Within DFT (r2SCAN), SrPd2Ag3 in No. 191 is found to have a width of hyperbolic range of 0.00 eV and a mean interband ε2 from 800 to 2500 nm of 25.
Within r²SCAN+U, K2NpBr4Cl2 in No. 12 is found to have a net magnetic moment of 0.33 μB per atom.
Within r²SCAN+rVV10, Ba2GdInSe5 in Cmc21 (at 600 K) is found to have a median free path (heat carriers) of 11 nm, a median speed (heat carriers) of 1.6 km/s and a median lifetime (heat carriers) of 6.4 ps.
A neutral Ba-site vacancy in Ba4Ir6O19 in No. 197 (Ba-rich) was studied in DFT (r2SCAN), where its unrelaxed formation energy equals 9.07 eV and its change of net moment equals 0.9 μB.